crystal  symmetry  method  remark  onset of direct absorption at 1 per μm [eV]  calculated onset above band gap [eV]  onset of direct absorption at 10 per μm [eV]  direct absorption at 589 nm [per μm]  efficiency of an ideal solar cell 0.5 μm thick by direct absorption [%]
cesium dysprosium cadmium selenide CsDyCdSe3  Cmcm  r2SCAN+rVV10 shifted to the HSE06 gap  4f levels left out  3.19  0.08  3.62  0.00  2.9